First-principles data

compound; symmetry; method; result
TbCu(SO4)(OH)3; Pnma; r2SCAN+U; "cell volume V 550.7 Å³; number of formula units Z 4"
Ag2AuGe; C2/c; DFT-r2SCAN; "conventional cell volume 286.6 Å³; number of formula units Z 4; volume per atom 17.91 Å³"
HfO2; C2/m; OFR2; conventional cell volume (Z = 6) 255.5 Å³
C13H13ClN4O6; P-1; r2SCAN+rVV10; "unit cell volume 717.1 Å³; number of atoms in the cell 74"
SrThN4; C2/m; DFT-r2SCAN; "unit-cell volume 170.2 Å³; number of atoms in the cell 12; volume per atom 14.18 Å³"
CaZn2; Imma; r2SCAN0; "volume of the conventional unit cell 254.4 Å³; number of formula units Z 4; volume per atom 21.20 Å³"
Cs2NaFeI6; P-3m1; DFT-PBEsol; "unit cell volume 404.1 Å³; number of atoms in the cell 10"
RuIr4; I4/m; PET-OMAD-S (machine-learned potential); volume of the conventional unit cell (10 atoms) 139.0 Å³
Sr2SiS4; P2_1; DFT-PBE; "unit cell volume 353.6 Å³; number of formula units Z 2"
Zr3RhO; Cmcm; DFT-r2SCAN; "conventional cell volume 335.8 Å³; number of atoms in the cell 20"
AsSeO; I4/mmm; PBEsol+D3(BJ); "conventional cell volume 188.9 Å³; number of formula units Z 4"
SrPd; Cmcm; DFT-PBEsol; volume of the conventional unit cell (Z = 4) 209.8 Å³